First-principles data

## NaCaSb (P63/mmc)
r2SCAN+rVV10 results
lowest optical vibration at Γ: 82 cm⁻¹
highest vibration at Γ, with the longitudinal shift: 219 cm⁻¹